First-principles data

formula & symmetry & method & result \\
\hline
Ag$_{2}$CdSnTe$_{2}$Se$_{2}$ & Fmm2, No. 42 & HSE06 + SOC & conductivity-to-relaxation-time ratio (undoped, a direction, 300 K) 0.0015 ×10¹⁸ per Ω m s; conductivity-to-relaxation-time ratio (undoped, a direction, 600 K) 0.12 ×10¹⁸ per Ω m s; conductivity-to-relaxation-time ratio (undoped, a direction, 900 K) 0.68 ×10¹⁸ per Ω m s; undoped electrical conductivity over relaxation time along the b axis at 300 K 0.00071 ×10¹⁸ per Ω m s; undoped electrical conductivity over relaxation time along the b axis at 600 K 0.063 ×10¹⁸ per Ω m s; undoped electrical conductivity over relaxation time along the b axis at 900 K 0.38 ×10¹⁸ per Ω m s \\
Ag$_{2}$CdSiSe$_{4}$ & I$\bar{4}$2m, No. 121 & HSE06 + SOC & σ/τ (undoped, 900 K) 0.0014 ×10¹⁸ per Ω m s \\
Sc$_{2}$Rh$_{5}$SiB$_{2}$ & P4/mbm, No. 127 & HSE06 + SOC & conductivity-to-relaxation-time ratio (undoped, a direction, 300 K) 45 ×10¹⁸ per Ω m s; conductivity-to-relaxation-time ratio (undoped, a direction, 600 K) 45 ×10¹⁸ per Ω m s; conductivity-to-relaxation-time ratio (undoped, a direction, 900 K) 45 ×10¹⁸ per Ω m s; conductivity-to-relaxation-time ratio (undoped, c direction, 300 K) 660 ×10¹⁸ per Ω m s; conductivity-to-relaxation-time ratio (undoped, c direction, 600 K) 650 ×10¹⁸ per Ω m s; conductivity-to-relaxation-time ratio (undoped, c direction, 900 K) 630 ×10¹⁸ per Ω m s \\
Sr$_{4}$BiAsO & I4mm, No. 107 & r2SCAN + SOC & σ/τ (undoped, 600 K) 0.00014 ×10¹⁸ per Ω m s; σ/τ (undoped, 900 K) 0.0074 ×10¹⁸ per Ω m s \\